First-principles data

Calculations on Y8SiTe4Se3 (space group R-3m, #166) with r2SCAN+rVV10 yield a real part of the relative permittivity at 633 nm of 1.1 and an imaginary relative permittivity (2nk) at 633 nm of 6.5. With r²SCAN, we obtain for Mn2NiCuN (space group P4/mmm, #123) a real part of the relative permittivity at 633 nm of 8.0 and an imaginary relative permittivity (2nk) at 633 nm of 15.